{"formula": "Pnnm RuAs2(101) on P4/nmm Bi2OS2(001)", "xc": "r2SCAN+rVV10", "work of separation [J/m²]": 0.98, "shortest distance across [Å]": 2.34}
{"formula": "Nb3Si(100) deposited on Sb2Te(0001)", "xc": "r2SCAN+rVV10", "work of separation [J/m²]": 2.11, "shortest distance across [Å]": 2.62, "contact potential [eV]": -0.712}
{"formula": "F-43m BN(100) on P21/m HfSe3(001)", "xc": "r2SCAN+rVV10", "work of separation [J/m²]": 0.35, "shortest distance across [Å]": 2.04, "interface dipole [eV]": -0.05}
{"formula": "WN(10-10) deposited on CoSi(100)", "xc": "r2SCAN+rVV10", "work of separation [J/m²]": 1.51, "shortest distance across [Å]": 1.86, "contact potential [eV]": 0.40}
{"formula": "Im-3m Mo(110) on I4/mmm Na4OI2(001), fit 2", "xc": "r2SCAN+rVV10", "remark": "this method failed a lab check: work of separation", "work of separation [J/m²]": 0.670}
{"formula": "Ti3Al(0001) deposited on Pt3Si(11-1)", "xc": "r2SCAN+rVV10", "work of separation [J/m²]": 5.00, "shortest distance across [Å]": 2.52, "contact potential [eV]": -0.939}
{"formula": "Ag(111) on ZrSi2(001) (C49 structure)", "xc": "r2SCAN+rVV10", "work of separation [J/m²]": 2.01, "work of adhesion (at most twice the metal's surface energy) [J/m²]": 2.01, "contact angle [degrees]": 52, "spacing [Å]": 2.02}
{"formula": "TiC(100) deposited on Re(10-10)", "xc": "r2SCAN+rVV10", "work of separation [J/m²]": 3.87, "shortest distance across [Å]": 2.13, "contact potential [eV]": -0.272}